Computed values

formula, symmetry, functional, result, lab value
BaLa2Se4, No. 122, r2SCAN meta-GGA, ordinary refractive index 2.742; refractive index for light polarized along the c axis 2.702, -
ordered InTe0.5S2.5, No. 1, r2SCAN and r2SCAN+rVV10, "index of refraction (polarization at polar angle 70° from z, azimuth 43° from x) 2.205; index of refraction (polarization at polar angle 74° from z, azimuth 139° from x) 2.566; index of refraction (polarization at polar angle 26° from z, azimuth −95° from x) 2.714", -
AlPSe2S2, P222, r2SCAN and r2SCAN+rVV10, refractive index for polarisation parallel to the a-axis 2.067; index of refraction for b-polarized light 2.132; refractive index for light polarized along the c axis 2.005, -
MgAl2TiO6, No. 146, r2SCAN meta-GGA, ordinary refractive index 1.992; refractive index for light polarized along the c axis 1.921, -
Bi4V2O11, No. 8, r2SCAN meta-GGA, "index of refraction (polarization at polar angle 54° from z, azimuth 180° from x) 2.322; index of refraction for b-polarized light 2.344; index of refraction (polarization at polar angle 36° from z, azimuth 0° from x) 2.390", "Bi2VO5.5 (alloy): refractive index = 2.42 (visible range, exact wavelength not stated; sol-gel film annealed at 650 C, spectroscopic ellipsometry)"
Cu2MgSiSe2S2, No. 42, r2SCAN meta-GGA, refractive index for polarisation parallel to the a-axis 2.501; index of refraction for b-polarized light 2.557; refractive index for light polarized along the c axis 2.638, -
K2NdP5O15, No. 9, r2SCAN meta-GGA, "index of refraction for b-polarized light 1.571; index of refraction (polarization at polar angle 76° from z, azimuth 180° from x) 1.578; index of refraction (polarization at polar angle 14° from z, azimuth 0° from x) 1.590", -
MgGa2SnAs4, No. 121, r2SCAN meta-GGA, ordinary refractive index 3.304; refractive index for light polarized along the c axis 3.350, -